Simulation summary

According to r²SCAN+rVV10, CdTeBr6 (C2/m) has a CBM effective mass of 1.40 m_e. According to DFT (r2SCAN), RbEu3F10 (Fm-3m) has an electron DOS mass mde of 24 m_e, a conduction-band effective DOS at 300 K of 2.9e+21 cm^-3, a gap to the next-higher conduction band in the same spin channel of 0.00 eV, an absolute energy difference between the majority- and minority-spin conduction band edges of 3.76 eV, a DOS effective mass m*_DOS (holes) of 40 m_e and an effective density of states in the valence band at 300 K of 6.4e+21 cm^-3. According to r²SCAN+rVV10, AlP3N3HBr4Cl6 (P-1) has a B/G of 1.81, a compressional wave velocity of 2.44 km/s, a vt of 1.38 km/s, a vm of 1.53 km/s, a TD of 157 K and an amorphous limit of the lattice thermal conductivity of 0.34 W m-1 K-1. According to DFT (r2SCAN), K3Lu(BO3)2 (Pnnm) has an EFG Vzz (Lu) of 3.65 ×10²¹ V/m², an EFG asymmetry (Lu) of 0.01, a magnitude of the Lu quadrupole coupling constant of 308 MHz, a highest zero-field quadrupole resonance frequency of the Lu nuclei of 66.1 MHz, an EFG Vzz (B) of 2.60 ×10²¹ V/m² and an EFG asymmetry (B) of 0.01.